Computed values

[r2SCAN+rVV10] ErCsS2 (R-3m), at 300 K: median mean free path of heat-carrying phonons = 29 nm, v_median of heat-carrying phonons = 1.9 km s⁻¹, median relaxation time τ of the heat carriers = 13 ps
[DFT-r2SCAN] CaMg2P2O8 (P-3), at 300 K: median mean free path of heat-carrying phonons = 9.0 nm, v_median of heat-carrying phonons = 3.0 km s⁻¹
[r2SCAN+rVV10] ordered MgTe0.75S0.25 (Pmm2), at 300 K: median mean free path of heat-carrying phonons = 92 nm, v_median of heat-carrying phonons = 2.0 km s⁻¹, median relaxation time τ of the heat carriers = 45 ps
[r2SCAN+rVV10] Ca3Te2Se (Immm), at 300 K: median mean free path of heat-carrying phonons = 48 nm, v_median of heat-carrying phonons = 2.2 km s⁻¹, median relaxation time τ of the heat carriers = 22 ps
[DFT-r2SCAN] ZrOSe (P2_13), at 300 K: median mean free path of heat-carrying phonons = 49 nm, v_median of heat-carrying phonons = 2.7 km s⁻¹, median relaxation time τ of the heat carriers = 13 ps
[r2SCAN+rVV10] AuTe2S (P-1), at 300 K: median mean free path of heat-carrying phonons = 10 nm, v_median of heat-carrying phonons = 1.3 km s⁻¹, median relaxation time τ of the heat carriers = 7.2 ps
[DFT-r2SCAN] Y2TeO6 (P2_12_12_1), at 600 K: median mean free path of heat-carrying phonons = 20 nm, v_median of heat-carrying phonons = 3.2 km s⁻¹, median relaxation time τ of the heat carriers = 5.5 ps
[r2SCAN+U] farringtonite-type cobalt phosphate (P2_1/c), at 600 K: median mean free path of heat-carrying phonons = 7.8 nm, v_median of heat-carrying phonons = 2.8 km s⁻¹, median relaxation time τ of the heat carriers = 2.6 ps
[DFT-r2SCAN] CaNb2O11P2 (C2/c), at 300 K: median mean free path of heat-carrying phonons = 14 nm, v_median of heat-carrying phonons = 3.2 km s⁻¹, median relaxation time τ of the heat carriers = 4.2 ps
[DFT-r2SCAN] NbO (niobium monoxide) (Pm-3m), at 300 K: median mean free path of heat-carrying phonons = 51 nm, v_median of heat-carrying phonons = 3.1 km s⁻¹, median relaxation time τ of the heat carriers = 18 ps
[DFT-r2SCAN] ZnSiP (C2/m), at 300 K: median mean free path of heat-carrying phonons = 32 nm, v_median of heat-carrying phonons = 3.4 km s⁻¹, median relaxation time τ of the heat carriers = 8.1 ps
[r2SCAN+U] MnMgAsO6 (P-31c), at 300 K: median mean free path of heat-carrying phonons = 24 nm, v_median of heat-carrying phonons = 3.7 km s⁻¹, median relaxation time τ of the heat carriers = 5.8 ps
[DFT-r2SCAN] monoclinic Cu2SiS3, at 300 K: median mean free path of heat-carrying phonons = 130 nm, v_median of heat-carrying phonons = 3.0 km s⁻¹, median relaxation time τ of the heat carriers = 37 ps
[DFT-r2SCAN] Ba5Os3O15Cl (P63cm), at 600 K: median mean free path of heat-carrying phonons = 5.7 nm, v_median of heat-carrying phonons = 1.7 km s⁻¹, median relaxation time τ of the heat carriers = 3.3 ps
[DFT-r2SCAN] Cr3Al2CuS8 (R3m), at 300 K: median mean free path of heat-carrying phonons = 200 nm, v_median of heat-carrying phonons = 3.6 km s⁻¹, median relaxation time τ of the heat carriers = 55 ps
[DFT-r2SCAN] type-IV clathrate silicon (P6/mmm), at 600 K: median mean free path of heat-carrying phonons = 280 nm, v_median of heat-carrying phonons = 4.5 km s⁻¹, median relaxation time τ of the heat carriers = 59 ps
[DFT-r2SCAN] Ca2LaRuO6 (P-1), at 600 K: median mean free path of heat-carrying phonons = 14 nm, v_median of heat-carrying phonons = 3.2 km s⁻¹, median relaxation time τ of the heat carriers = 3.5 ps
[DFT-r2SCAN] Ra2MgMoO6 (Fm-3m), at 600 K: median mean free path of heat-carrying phonons = 24 nm, v_median of heat-carrying phonons = 2.7 km s⁻¹, median relaxation time τ of the heat carriers = 7.7 ps
[DFT-r2SCAN] pseudolyonsite (copper(II) orthovanadate), at 600 K: median mean free path of heat-carrying phonons = 23 nm, v_median of heat-carrying phonons = 3.2 km s⁻¹, median relaxation time τ of the heat carriers = 5.9 ps
[r2SCAN+U] WMnMg2O6 (R3), at 600 K: median mean free path of heat-carrying phonons = 21 nm, v_median of heat-carrying phonons = 3.3 km s⁻¹, median relaxation time τ of the heat carriers = 4.7 ps
[DFT-r2SCAN] PdSb2O6 (P4_2/mnm), at 300 K: median mean free path of heat-carrying phonons = 69 nm, v_median of heat-carrying phonons = 3.2 km s⁻¹, median relaxation time τ of the heat carriers = 20 ps
[r2SCAN+U] delafossite palladium cobaltate (R-3m), at 600 K: median mean free path of heat-carrying phonons = 59 nm, v_median of heat-carrying phonons = 3.8 km s⁻¹, median relaxation time τ of the heat carriers = 13 ps
[r2SCAN+rVV10] Bi2AcLi2Na (P-3m1), at 600 K: median mean free path of heat-carrying phonons = 31 nm, v_median of heat-carrying phonons = 1.6 km s⁻¹, median relaxation time τ of the heat carriers = 18 ps
[DFT-r2SCAN] In2SrBa2O6 (I4/mmm), at 300 K: median mean free path of heat-carrying phonons = 7.1 nm, v_median of heat-carrying phonons = 2.5 km s⁻¹, median relaxation time τ of the heat carriers = 3.8 ps
[r2SCAN+rVV10] SnBSe3 (P1), at 600 K: median mean free path of heat-carrying phonons = 16 nm, v_median of heat-carrying phonons = 1.8 km s⁻¹, median relaxation time τ of the heat carriers = 8.1 ps
[r2SCAN+U] FeMg3Si2O8 (Pmc2_1), at 300 K: median mean free path of heat-carrying phonons = 30 nm, v_median of heat-carrying phonons = 4.3 km s⁻¹, median relaxation time τ of the heat carriers = 6.6 ps
[r2SCAN+rVV10] SeO2 (P42/mbc), at 300 K: median mean free path of heat-carrying phonons = 6.1 nm, v_median of heat-carrying phonons = 2.4 km s⁻¹, median relaxation time τ of the heat carriers = 3.2 ps
[r2SCAN+U] VNaRb2OF5 (I4mm), at 300 K: median mean free path of heat-carrying phonons = 20 nm, v_median of heat-carrying phonons = 2.4 km s⁻¹, median relaxation time τ of the heat carriers = 7.8 ps
[DFT-r2SCAN] monoclinic silicon pyrophosphate, at 300 K: median mean free path of heat-carrying phonons = 28 nm, v_median of heat-carrying phonons = 4.0 km s⁻¹, median relaxation time τ of the heat carriers = 6.3 ps
[DFT-r2SCAN] Sn2PtRuNb2 (I-42d), at 300 K: median mean free path of heat-carrying phonons = 100 nm, v_median of heat-carrying phonons = 2.5 km s⁻¹, median relaxation time τ of the heat carriers = 35 ps
[r2SCAN+rVV10] ordered W0.5Mo0.5Te2 (P-6m2), at 600 K: median mean free path of heat-carrying phonons = 53 nm, v_median of heat-carrying phonons = 2.1 km s⁻¹, median relaxation time τ of the heat carriers = 21 ps
[r2SCAN+U] Co3NiLa4O12 (P-1), at 300 K: median mean free path of heat-carrying phonons = 21 nm, v_median of heat-carrying phonons = 2.8 km s⁻¹, median relaxation time τ of the heat carriers = 7.3 ps